DFT results

According to r2SCAN meta-GGA, Rh2Zr in Pnma has a free-carrier plasma frequency of 2.42 eV, a v_F,rms of 2.54 ×10⁵ m/s, a ρ·λ of 24.1 ×10⁻¹⁶ Ω m², a smallest principal plasma frequency of 2.11 eV, a plasma frequency along the direction where it is highest of 2.76 eV and a resistivity × MFP along the best axis of 19.8 ×10⁻¹⁶ Ω m².